- K2AuBi (Cmcm): r2SCAN+rVV10 shear elastic modulus 8.3 GPa, Young's modulus of elasticity 21.6 GPa, transverse contraction ratio 0.31, calculated density 5.87 g/cm³, bulk modulus 17.6 GPa, universal anisotropy 2.3
- tetragonal AlPd2V (P4/mmm, tetragonal): r²SCAN average spin moment per V atom including induced moments 2.37 μB
- monoclinic S2SeSr6Te3 (C2/m, monoclinic), at 300 K: r2SCAN+rVV10 100 × F_cubic/F_harmonic at classical thermal displacements 18, Γ_4ph as a percentage of Γ_total for heat-carrying phonons 8, tunnelling contribution as a percentage of thermal conductivity 5
- hexagonal Ba3S7V2 (P63, hexagonal): r2SCAN+SOC spin magnetization 0.07 T